{"compound": "NbMg2N3", "space_group": "P-3m1, No. 164", "method": "DFT (r2SCAN)", "total spin moment [μB/formula unit]": 0.00}
{"compound": "Hf2Zr2Ir2CoNi", "space_group": "P-4m2", "method": "DFT (PBEsol)", "remark": "another spin order may be lower", "total spin moment [μB/formula unit]": 0.89}